First-principles data

At the r2SCAN meta-GGA level, indium disilicate in C2/m shows an electron effective mass of 0.39 m_e.

According to r2SCAN meta-GGA, the Ti-Ta-Sn compound TiTa5Sn2 in P-4m2 has a calculated band gap of 0.0 eV.

According to r2SCAN+rVV10, Ag2MgSnSe4 (silver magnesium tin selenide) in I-4 has a rms displacement along one axis at 298 K (Ag) of 0.214 Å, a rms displacement along one axis at 298 K (Mg) of 0.150 Å, a rms displacement along one axis at 298 K (Sn) of 0.125 Å and a rms displacement along one axis at 298 K (Se) of 0.151 Å.

At the r2SCAN meta-GGA level, Sc2Pt9Zn in P4/mmm shows a permittivity at 633 nm (ε1) of 13 and a permittivity at 633 nm (ε2) of 25.

According to r2SCAN meta-GGA, the La-Ag-Ga-Al compound La2AgGa3Al4 in P-4m2 has a field gradient Vzz (La) of -4.01 ×10²¹ V/m², a field gradient's asymmetry (La) of 0.73, a quadrupole coupling size (La) of 20.0 MHz, a highest NQR line (La) of 4.04 MHz, a field gradient Vzz (Ag) of -8.43 ×10²¹ V/m² and a field gradient's asymmetry (Ag) of 0.00.

According to r2SCAN meta-GGA, Sc5MgP6 (scandium magnesium phosphide) in C2/m has an absorption of a small sphere in water (400 to 700 nm) of 13 μm²/μm³ and an absorption of a small sphere in water (700 to 1350 nm) of 6.6 μm²/μm³.

According to DFT (PBEsol), the Dy-Cu-Pb compound DyCu2Pb2 in I4/mmm has a volume of 22 Å³/atom.

At the r2SCAN meta-GGA level, cerium niobate in I4_1/a shows a formation energy of -3.4 eV/atom.

At the PET-OMat-S (machine-learned potential) level, Ga4Al2As5Sb in P3m1 shows an elastic constant C44 of 28.61 GPa, a Poisson's ratio (Hill average) of 0.253, a Vickers hardness (empirical estimate) of 5.069 GPa, a longitudinal speed of sound in a polycrystal of 4.686 km/s, a transverse speed of sound in a polycrystal of 2.695 km/s and an elastic Debye temperature of 305.4 K.

At the r2SCAN meta-GGA level, alpha-molybdenum monoboride shows a resistivity at 300 K of 13 μΩ cm. Measurements on it find a resistivity of 45 μΩ cm (α, 298 K).

According to r2SCAN+SOC, AgClO4·H2O in Pbca has a r2SCAN gap with the coupling of 3.43 eV.

At the r2SCAN meta-GGA level, BaCd(CO3)2 in R-3 shows a distance to the next valence band of 0.15 eV.

According to r2SCAN meta-GGA, HfTa4B6 in Cmmm has a bulk modulus of 291 GPa.

At the r2SCAN+rVV10 level, C5H4ClNO2 in P2_1/c shows an energy above hull of 490 meV/atom, a cohesive energy of 4.75 eV/atom and a density of 1.74 g/cm³.

At the DFT (PBEsol) level, LiAgSc2Te4 (lithium silver scandium telluride) in I-4 shows an elastic Debye temperature of 115.2 K.

At the r2SCAN meta-GGA level, LaZnPO in R-3m shows an electron effective mass of 0.33 m_e.

At the r2SCAN meta-GGA level, CoNiSi4 (cobalt nickel silicide) in P4/mmm shows a mean linear thermal expansion (1000 K) of 9.9 ppm/K and a mean linear thermal expansion (1300 K) of 10.0 ppm/K.

At the PET-OMAD-S+D3(BJ) (machine-learned potential) level, NaN3 in C2/m shows a formation energy of -0.3 eV/atom. Measurements on NaN3 (R-3m) find a formation enthalpy of 21.3 kJ/mol (298 K).

According to r2SCAN+U, MnWO3 (manganese tungsten oxide) in R-3 has a calculated band gap of 1.2 eV.

At the r2SCAN meta-GGA level, ScCoB2 in Pnma shows a states at the Fermi level per eV per atom of its element (Sc 3d) of 0.14, a states at the Fermi level per eV per atom of its element (Co 3d) of 0.49 and a states at the Fermi level per eV per atom of its element (B 2p) of 0.091.

At the r2SCAN+rVV10 level, monolayer HfSe2 on TaN(100) shows a unrelaxed work of separation of 1.467 J/m², a spacing of 2.692 Å, a work function of the contact of 3.129 eV and a change of vacuum level on adding the sheet of 1.642 eV.

According to HSE06 hybrid DFT, a complex of an arsenic atom occupying a silicon lattice site and an interstitial oxygen atom in 4H-silicon carbide has a metastable transition level above valence band (+1/0) of 3.00 eV, a metastable transition level below conduction band (+1/0) of 0.14 eV, a metastable transition level above valence band (0/-1) of 1.34 eV and a metastable transition level below conduction band (0/-1) of 1.80 eV.

According to HSE06+SOC, VAs2 in C2/m has a undoped carriers of each sign (300 K) of 1.5e+20 per cm³, a undoped carriers of each sign (600 K) of 2.1e+20 per cm³ and a undoped carriers of each sign (900 K) of 3e+20 per cm³.

At the r2SCAN meta-GGA level, Fe3Ni3Rh2 in Pmmm shows a plasma frequency of 5.59 eV, a rms Fermi velocity of 4.78 ×10⁵ m/s, a resistivity times mean free path of 9.46 ×10⁻¹⁶ Ω m², a lowest plasma frequency of 5.50 eV, a highest plasma frequency of 5.64 eV and a resistivity times mean free path along best axis of 8.71 ×10⁻¹⁶ Ω m².